DFT results

compound & symmetry & method & field gradient Vzz (N) [×10²¹ V/m²] & field gradient's asymmetry (N) & quadrupole coupling size (N) [MHz] & highest NQR line (N) [MHz] \\
\hline
triclinic C27H27NO4 & P1 & r²SCAN+rVV10 & -8.08 & 0.19 & 3.99 & 3.19 \\